DFT results

crystal; symmetry; system; functional; result
CrZn12; I4/mmm, no. 139; -; r2SCAN; "shortest Zn–Zn distance 2.52 angstrom; NN Cr–Zn separation 3.01 angstrom"
Sr2ZnRhO6; P21/c; at 300 K; r2SCAN; volumetric heat capacity at constant volume 2.80 MJ/(m³ K)